DFT results

compound; space group; theory; vibrational entropy at 50 K [J/(mol K)]; vibrational entropy at 100 K [J/(mol K)]; vibrational entropy at 200 K [J/(mol K)]; vibrational entropy at 298 K [J/(mol K)]; vibrational entropy at 600 K [J/(mol K)]; vibrational entropy at 1000 K [J/(mol K)]; expt.
HgGeTe; P3m1; r²SCAN+rVV10; 36.3; 75.9; 124.2; 153.3; 205.2; 243.3; -
SrSO3 (strontium sulfite); P21/m, monoclinic; r2SCAN; 8.5; 32.0; 75.5; 109.0; 180.5; 240.0; -
BaTaF7; P21/m, monoclinic; r2SCAN; 31.5; 83.7; 172.8; 242.1; 383.4; 495.0; -
ZnHfN2; P3m1; r2SCAN; 7.6; 26.0; 60.0; 88.4; 148.8; 197.6; -
MnInCrO4; Imma, orthorhombic; r²SCAN+U; 6.3; 27.3; 79.8; 128.1; 233.8; 319.2; -
Sr3Cr(BO3)3; R-3, rhombohedral; r²SCAN+U; 14; 66; 179; 274; 490; 675; -
Cd2Sn2Sb3As; C2, monoclinic; r²SCAN+rVV10; 69.6; 154.4; 272.8; 348.8; 485.6; 587.2; -
double perovskite Ba2InSbO6; -; r2SCAN; 19; 71; 169; 246; 402; 525; -
CdP4 (cadmium tetraphosphide); P21/c, monoclinic; r2SCAN; 19.5; 48.0; 100.0; 140.0; 220.0; 282.0; -
Sr2MnAs2; Ibam, orthorhombic; r²SCAN+rVV10; 24.0; 73.0; 145.5; 192.5; 278.0; 341.0; -
lithium formate monohydrate (CH3LiO3); -; r²SCAN+rVV10; 11.2; 34.4; 78.4; 113.6; 196.8; 273.6; -
LiScF4; I41/a; r2SCAN; 4.8; 23.4; 72.6; 116.4; 209.4; 282.6; -
cementite-type Cr3C; -; r2SCAN; 1.6; 13.6; 47.2; 76.4; 138.4; 187.2; -
Ba2Cu2ZrSe5; C2/m, monoclinic; r²SCAN+rVV10; 60; 164; 312; 406; 577; 704; -
Rb2SnSbH; P21/m, monoclinic; r²SCAN+rVV10; 50.5; 105.0; 171.0; 213.0; 292.0; 353.0; -
α-Ti; P63/mmc; r2SCAN; 1.7; 8.1; 20.6; 29.5; 46.2; 58.8; standard entropy = 30.76 J/(mol K) (298 K)
breathing pyrochlore CuGaCr4S8; -; r2SCAN; 18; 80; 223; 337; 564; 739; -
K3ZnH5; I4/mcm; r2SCAN; 27.9; 78.3; 151.2; 206.1; 324.9; 426.6; -
PdS2O7 (palladium(II) disulfate); P21/c, monoclinic; r2SCAN; 18; 55; 124; 181; 313; 427; -
Ti5Ge3O; P63/mcm, hexagonal; r2SCAN; 9.0; 49.5; 145.8; 221.4; 368.1; 480.6; -
CaAgF4; I4/mcm, tetragonal; r2SCAN; 10.8; 42.6; 106.8; 156.6; 253.8; 328.8; -
Mg3SeS2; Cc, monoclinic; r2SCAN; 15.0; 48.0; 114.0; 164.4; 262.2; 337.2; -
Ca2Pb (dicalcium plumbide); Pnma, orthorhombic; r2SCAN; 21.9; 54.6; 99.6; 128.1; 179.4; 217.5; standard entropy = 25.2 cal/(mol K) (298 K)
M-type gadolinium tantalate (GdTaO4); -; r2SCAN; 9.0; 33.0; 82.8; 124.2; 213.6; 286.2; -